First-principles data

r2SCAN+rVV10 gives NpSe₄Tl₅ (space group No. 12) a distance to the convex hull of 18 meV per atom, an atomisation energy per atom of 3.53 eV/atom, a density of states at the Fermi energy of 0.15 per eV per atom, a bare Sommerfeld coefficient of 3.5 mJ/(mol K²), a D_calc of 8.48 g cm⁻³ and a formation energy with SOC of -0.706 eV/atom.
DFT (r2SCAN) predicts that BHf₂Sb (space group No. 194) has a distance to the convex hull of 69 meV per atom, an atomisation energy per atom of 6.07 eV/atom, a density of states at the Fermi energy of 0.46 per eV per atom, a bare Sommerfeld coefficient of 4.32 mJ/(mol K²), a D_calc of 11.03 g cm⁻³ and a formation energy with SOC of -0.710 eV/atom.
DFT (r2SCAN) predicts that Er4RhIn (space group F-43m) has a distance to the convex hull of 0.0 meV per atom, a density of states at the Fermi energy of 0.42 per eV per atom, a bare Sommerfeld coefficient of 5.94 mJ/(mol K²) and a D_calc of 9.68 g cm⁻³.
DFT (r2SCAN) predicts that Tb2Ir3Ge5 (space group Ibam) (remark: 4f levels left out) has a distance to the convex hull of 0.0 meV per atom, a density of states at the Fermi energy of 0.34 per eV per atom, a bare Sommerfeld coefficient of 8.0 mJ/(mol K²), a D_calc of 11.64 g cm⁻³ and a formation energy with SOC of -0.789 eV/atom.
DFT (r2SCAN) predicts that GaPt₃Sr₃ (space group No. 12) has a distance to the convex hull of 34 meV per atom, an atomisation energy per atom of 4.51 eV/atom, a density of states at the Fermi energy of 0.37 per eV per atom, a bare Sommerfeld coefficient of 6.02 mJ/(mol K²), a D_calc of 8.77 g cm⁻³ and a formation energy with SOC of -0.856 eV/atom.
DFT (r2SCAN) gives Cu₂O₄RaSr (space group No. 123) a distance to the convex hull of 51 meV per atom, an atomisation energy per atom of 4.60 eV/atom, a density of states at the Fermi energy of 0.06 per eV per atom, a bare Sommerfeld coefficient of 1.20 mJ/(mol K²), a D_calc of 7.20 g cm⁻³ and a formation energy with SOC of -1.797 eV/atom.
DFT (r2SCAN) predicts that Hf₆NiTe₂ (space group No. 189) has a distance to the convex hull of 0.0 meV per atom, an atomisation energy per atom of 5.77 eV/atom, a density of states at the Fermi energy of 0.44 per eV per atom, a bare Sommerfeld coefficient of 9.36 mJ/(mol K²), a D_calc of 12.52 g cm⁻³ and a formation energy with SOC of -0.501 eV/atom.
DFT (r2SCAN) gives FeMg₂Rh₃ (space group No. 123) a distance to the convex hull of 1 meV per atom, an atomisation energy per atom of 4.50 eV/atom, a density of states at the Fermi energy of 0.29 per eV per atom, a bare Sommerfeld coefficient of 4.14 mJ/(mol K²) and a D_calc of 8.02 g cm⁻³.
DFT (r2SCAN) gives CrHf₂Ni (space group No. 123) a distance to the convex hull of 120 meV per atom, an atomisation energy per atom of 5.35 eV/atom, a density of states at the Fermi energy of 0.83 per eV per atom, a bare Sommerfeld coefficient of 7.80 mJ/(mol K²), a D_calc of 11.85 g cm⁻³ and a formation energy with SOC of -0.141 eV/atom.
DFT (r2SCAN) gives Ca₂In₂SrZn₂ (space group No. 166) a distance to the convex hull of 52 meV per atom, an atomisation energy per atom of 2.37 eV/atom, a density of states at the Fermi energy of 0.33 per eV per atom, a bare Sommerfeld coefficient of 5.46 mJ/(mol K²) and a D_calc of 4.42 g cm⁻³.
DFT (r2SCAN) gives Ag₄CaY₃ (space group No. 123) a distance to the convex hull of 11 meV per atom, an atomisation energy per atom of 3.55 eV/atom, a density of states at the Fermi energy of 0.64 per eV per atom, a bare Sommerfeld coefficient of 12.00 mJ/(mol K²) and a D_calc of 6.38 g cm⁻³.
DFT (r2SCAN) predicts that BaPdAsO6 (space group P312) has a distance to the convex hull of 111 meV per atom, an atomisation energy per atom of 4.33 eV/atom, a density of states at the Fermi energy of 0.25 per eV per atom, a bare Sommerfeld coefficient of 5.22 mJ/(mol K²) and a D_calc of 5.32 g cm⁻³.
DFT (r2SCAN) gives TiFePdGa (space group F-43m) a distance to the convex hull of 54 meV per atom, an atomisation energy per atom of 4.52 eV/atom, a density of states at the Fermi energy of 0.43 per eV per atom, a bare Sommerfeld coefficient of 4.04 mJ/(mol K²) and a D_calc of 8.36 g cm⁻³.
DFT (r2SCAN) gives Sc2PdAu (space group P4/mmm) a distance to the convex hull of 8 meV per atom, an atomisation energy per atom of 4.77 eV/atom, a density of states at the Fermi energy of 0.65 per eV per atom, a bare Sommerfeld coefficient of 6.16 mJ/(mol K²), a D_calc of 8.76 g cm⁻³ and a formation energy with SOC of -0.894 eV/atom.
DFT (r2SCAN) gives MnSbV (space group No. 216) a distance to the convex hull of 69 meV per atom, an atomisation energy per atom of 3.68 eV/atom, a density of states at the Fermi energy of 0.43 per eV per atom, a bare Sommerfeld coefficient of 3.03 mJ/(mol K²), a D_calc of 6.69 g cm⁻³ and a formation energy with SOC of -0.193 eV/atom.
DFT (r2SCAN) gives AgCu₂F₆ (space group No. 12) a distance to the convex hull of 15 meV per atom, an atomisation energy per atom of 3.43 eV/atom, a density of states at the Fermi energy of 0.31 per eV per atom, a bare Sommerfeld coefficient of 6.66 mJ/(mol K²) and a D_calc of 5.05 g cm⁻³.